Calculated properties

Ti₃VC₄ in I4/mmm, tetragonal by DFT-r2SCAN -> interband imaginary permittivity ε″ at 3 eV 19, interband imaginary permittivity ε″ at 5 eV 11